DFT-r2SCAN gives AsBaFZn (space group P4/nmm) a % change in a per 1% change in cell volume of 0.28 and a per cent change in c-axis length for a unit-cell volume change of 1 per cent of 0.44.
DFT-r2SCAN predicts that Cu2GaInS4 (space group I-42m) has a % change in a per 1% change in cell volume of 0.31 and a per cent change in c-axis length for a unit-cell volume change of 1 per cent of 0.37.
DFT-r2SCAN gives Hf3AlN (space group Cmcm) a % change in a per 1% change in cell volume of 0.29, a percentage b-axis strain at 1% volumetric strain of 0.39 and a per cent change in c-axis length for a unit-cell volume change of 1 per cent of 0.32.
DFT-r2SCAN predicts that Al4Co5Ga (space group P4/mmm) has a % change in a per 1% change in cell volume of 0.35 and a per cent change in c-axis length for a unit-cell volume change of 1 per cent of 0.29.
DFT-r2SCAN predicts that α-PbO2 (space group Pbcn) has a % change in a per 1% change in cell volume of 0.10, a percentage b-axis strain at 1% volumetric strain of 0.55 and a per cent change in c-axis length for a unit-cell volume change of 1 per cent of 0.35.
DFT-r2SCAN predicts that As2BaHfO8 (space group C2/m) has a % change in a per 1% change in cell volume of 0.61, a percentage b-axis strain at 1% volumetric strain of 0.06 and a per cent change in c-axis length for a unit-cell volume change of 1 per cent of 0.30.
DFT-r2SCAN predicts that Ti3Se4 (space group C2/m) has a % change in a per 1% change in cell volume of 0.35, a percentage b-axis strain at 1% volumetric strain of 0.30 and a per cent change in c-axis length for a unit-cell volume change of 1 per cent of 0.38.